DFT results

compound & space group & theory & result \\
\hline
TiSnS3 & P2_1/m & r2SCAN+rVV10 & density of states at the Fermi level with spin-orbit coupling 0.19 per eV per atom \\
Y2RhIrGa & Imm2 & r²SCAN & density of states at the Fermi level with spin-orbit coupling 0.48 per eV per atom \\
YScZn2Sn2 & P6_3/mmc & r²SCAN & density of states at the Fermi level with spin-orbit coupling 0.18 per eV per atom \\
Ca4Pt3 & R-3m & r²SCAN & density of states at the Fermi level with spin-orbit coupling 0.31 per eV per atom; cohesive energy including spin-orbit coupling 4.24 eV atom⁻¹ \\
Lu2PtSi & Amm2 & r²SCAN & density of states at the Fermi level with spin-orbit coupling 0.56 per eV per atom; cohesive energy including spin-orbit coupling 5.65 eV atom⁻¹ \\
Zr4Ir7Si6 & Im-3m & r²SCAN & density of states at the Fermi level with spin-orbit coupling 0.22 per eV per atom; cohesive energy including spin-orbit coupling 6.65 eV atom⁻¹ \\
Tl2RhF8 & C2/m & r²SCAN & density of states at the Fermi level with spin-orbit coupling 0.22 per eV per atom \\
HfVMn4 & R3m & r²SCAN & density of states at the Fermi level with spin-orbit coupling 0.76 per eV per atom; cohesive energy including spin-orbit coupling 3.97 eV atom⁻¹ \\
Mg3RhBi & Pmma & r²SCAN & density of states at the Fermi level with spin-orbit coupling 0.27 per eV per atom \\
Nb2W4Mo3 & P-3m1 & r²SCAN & density of states at the Fermi level with spin-orbit coupling 0.42 per eV per atom \\
La4Ir7Ge6 & Im-3m & r²SCAN & density of states at the Fermi level with spin-orbit coupling 0.42 per eV per atom \\
CaPtGa3 & I4mm & r²SCAN & density of states at the Fermi level with spin-orbit coupling 0.37 per eV per atom \\
Ca3PtSn3 & C2/m & r²SCAN & density of states at the Fermi level with spin-orbit coupling 0.28 per eV per atom \\
WRh4Pt4 & P1 & r²SCAN & density of states at the Fermi level with spin-orbit coupling 1.01 per eV per atom; cohesive energy including spin-orbit coupling 5.64 eV atom⁻¹ \\
SnTa3Te6 & P6_3/mcm & r2SCAN+rVV10 & density of states at the Fermi level with spin-orbit coupling 0.38 per eV per atom \\
Pd3HgH & Pm-3m & r²SCAN & density of states at the Fermi level with spin-orbit coupling 0.57 per eV per atom \\